First-principles data

* orthorhombic NiAlGa (space group #38), on the lattice of NiZnGa: PBEsol (remark: without LO-TO splitting) highest zone-center phonon frequency 397 cm⁻¹